Computed values

r²SCAN+rVV10 gives GaIrS3 (P21/m, No. 11) (300 K) a frequency below which heat is carried in 100 nm grains (50%) of 75 cm-1 and a frequency below which heat is carried in 100 nm grains (90%) of 139 cm-1.
r²SCAN+rVV10 gives C20H22F4O6S2 (C2, No. 5) an electrons per atom (filled shells, C 2p) of 2.8, a band centre from the valence band top (filled shells, C 2p) of -4.29 eV, an electrons per atom (filled shells, H 1s) of 0.7, a band centre from the valence band top (filled shells, H 1s) of -4.83 eV, an electrons per atom (filled shells, O 2p) of 4.7 and a band centre from the valence band top (filled shells, O 2p) of -3.21 eV.
r2SCAN gives Ti3Pd2Pt (P4/mmm, No. 123) a states at the Fermi level per eV per atom of its element (Ti 3d) of 1.05, a states at the Fermi level per eV per atom of its element (Pd 4d) of 0.25 and a states at the Fermi level per eV per atom of its element (Pt 5d) of 0.22.
r2SCAN gives a sheet of HfTaS2Se2 a work function of 5.0 eV.
r²SCAN+rVV10 predicts that In2Se2S (C2/m, No. 12) has a formation energy of -0.7 eV per atom.
r²SCAN shifted to the HSE06 gap + SOC predicts that Cs2TlPCl6 (Fm-3m, No. 225) has a refractive index at long wavelengths of 2.33, an electronic permittivity of 5.44, a refractive index at 589 nm of 2.65, an onset of direct absorption at 1 per μm of 1.20 eV, a computed onset above band gap of 0.17 eV and an onset of direct absorption at 10 per μm of 2.25 eV.
r2SCAN predicts that La2InGaO6 (P21/c, No. 14) has an elastic constant (C11) of 278 GPa, an elastic constant (C12) of 130 GPa, an elastic constant (C13) of 131 GPa, an elastic constant (C22) of 234 GPa, an elastic constant (C23) of 119 GPa and an elastic constant (C33) of 255 GPa.
r²SCAN+rVV10 gives Y3AuSe2 (Immm, No. 71) a unscreened plasma energy of free electrons of 3.16 eV, a least unscreened plasma energy over polarisations of 2.56 eV, a lowest plasmon of 12.03 eV, a sunlight absorbed by an opaque piece of 57 %, a daylight through a 10 nm film of 42 % and a width of hyperbolic range of 0.00 eV.
r2SCAN predicts that BaIr2P2 (C2/c) has a resistivity times mean free path along worst axis of 58.7 ×10⁻¹⁶ Ω m².
r²SCAN with HSE06 band edges predicts that N on Se's site in Ag2BiSbSe4 (Imma) (site 8h at 0 0.0 0.25, in the growth that favours it most) has a formation energy with Fermi level in mid gap of 2.63 eV.
r²SCAN+rVV10 gives GaS (R-3m, No. 166) (300 K) a median speed (heat carriers along the best direction) of 2.1 km/s and a median lifetime (heat carriers along the best direction) of 33 ps.
HSE03 gives neutral Co on the Os site in double perovskite Sr2CoOsO6 (I4/m, No. 87) (simulation box of 40 atoms) a net spin moment of the cell of 23 μB and a largest spin moment on one atom of 3.139 μB.
r2SCAN predicts that ZrMnCo2Ir2Al2 (P-4m2) has a site moments (Zr) of -0.17 μB, a site moments (Mn) of 3.35 μB, a site moments (Co) of 1.24 μB and a site moments (Ir) of 0.04 μB.
r²SCAN+rVV10 shifted to the HSE06 gap predicts that C12H23BrO3 (P-1, No. 2) has a refractive index at long wavelengths of 1.60, an electronic permittivity of 2.55, a refractive index at 589 nm of 1.61, a birefringence at long wavelengths of 0.066, a birefringence at 589 nm of 0.072 and a Abbe number of 62.
PBEsol predicts that the (0001) surface of Fe2Ga3 (P-3m1) (14.6 Å film) has a net magnetic moment of 0.7 μB per atom.
r2SCAN predicts that Sc4CoIr2Zn (R-3m, No. 166) has a states at the Fermi level per eV per atom of its element (Sc 3d) of 0.30, a states at the Fermi level per eV per atom of its element (Co 3d) of 0.21, a states at the Fermi level per eV per atom of its element (Ir 5d) of 0.23 and a states at the Fermi level per eV per atom of its element (Zn 3d) of 0.012.
r2SCAN predicts that the 119Sn Mössbauer parameters of Ag2GaSn (P21/m, No. 11) has an isomer shift against CaSnO3 or SnO2 (Sn) of 2.43 mm/s, a quadrupole splitting (Sn) of 0.74 mm/s, a field gradient Vzz (Sn) of -8.95 ×10²¹ V/m² and a field gradient's asymmetry (Sn) of 0.14.
r2SCAN predicts that Cs2Tl3OsO6 (C2/m) has a plasma frequency of 0.98 eV, a rms Fermi velocity of 1.82 ×10⁵ m/s, a resistivity times mean free path of 103 ×10⁻¹⁶ Ω m², a lowest plasma frequency of 0.49 eV, a highest plasma frequency of 1.53 eV and a resistivity times mean free path along best axis of 46.9 ×10⁻¹⁶ Ω m².
r2SCAN gives CaCd2SbBr3 (P4/mmm, No. 123) a density of states within about 0.4 eV of the Fermi level of 0.230 states/eV per atom.
r2SCAN predicts that Ti3CrB4 (Pm) has a magnetisation of 0.076 T and a spin polarisation at Fermi level of -15 %.
r²SCAN+rVV10 and r²SCAN predicts that Sr3AsN (Imma, No. 74) has an electron Frohlich coupling of 1.32, an electron polaron binding of 44 meV, an electron polaron mass of 0.45 m_e, a hole Frohlich coupling of 1.77, a hole polaron binding of 60 meV and a hole polaron mass of 0.87 m_e.
r2SCAN gives CsPdRu2O8 (C2/m, No. 12) a field gradient Vzz (Cs) of -10.7 ×10²¹ V/m², a field gradient's asymmetry (Cs) of 0.51, a quadrupole coupling size (Cs) of 0.888 MHz, a highest NQR line (Cs) of 0.185 MHz, a field gradient Vzz (Ru) of 5.66 ×10²¹ V/m² and a field gradient's asymmetry (Ru) of 0.65.
r²SCAN+U gives CuNi2PtO5 (Cmcm, No. 63) a density of 7.78 g/cm³, an energy above competing phases of 175 meV/atom and a states at Fermi level of 0.25 per eV per atom.
Boltzmann equation in the hybrid HSE06, with Sn's mass set to 47.9 predicts that ZnSnNb2O8 (C2/c, No. 15) (temperature: 300, grain: 20, mass of: Sn, mass: 47.9) has a mean lattice thermal conductivity in grains of 20 nm at 300 K by the Boltzmann equation in HSE06, with one element's mass changed of 2.48 W/(m K).
r2SCAN gives Ba3Au2In9 (Immm) a volume of 28 Å³ per atom.
r²SCAN+SOC gives BaCaTaNbO6 (F-43m) (+1% uniaxial strain along [001]) a density of states within about 0.2 eV of the Fermi level of 0.266 states/eV per atom, an energy relative to the unstrained cell of 1.279 meV/atom and a uniaxial stress, positive in tension of 3.056 GPa.
r²SCAN+rVV10 predicts that CuI(100) (F-43m) grown on CuInTe2(001) (I-42d), lattice match 3 has a shortest distance across of 2.51 Å.
HISS predicts that TaVCSe2 (P3m1, No. 156) (constrained to the TaNbCSe2 lattice) has a density of states within about 0.2 eV of the Fermi level of 0.260 states/eV per atom.
PBEsol gives ZnSiN2 (I-42d) (+3% biaxial strain in the (110) plane) (remark: without LO-TO splitting) a highest zone-center phonon frequency of 832 cm⁻¹.
r2SCAN gives a neutral P vacancy in BaIn2(P2O7)2 (C2/c, No. 15) (at (0.22, 0.04, 0.3), Wyckoff 8f, μ_P at the P-rich limit) a unrelaxed formation energy of 16.45 eV and a change of net moment of 1 μB.
r²SCAN+rVV10 gives La6ScTe8 (R-3) a states at the Fermi level per eV per atom of its element (La 5d) of 0.61, a states at the Fermi level per eV per atom of its element (La 4f) of 0.11, a states at the Fermi level per eV per atom of its element (Sc 3d) of 0.96, a states at the Fermi level per eV per atom of its element (Te 5s) of 0.005 and a states at the Fermi level per eV per atom of its element (Te 5p) of 0.042.
r2SCAN gives AuCu3-type UGe3 (Pm-3m, No. 221) a colour CIELAB (L*) of 84, a colour CIELAB (a*) of -1, a colour CIELAB (b*) of 2 and a colour CIELAB (C*) of 2.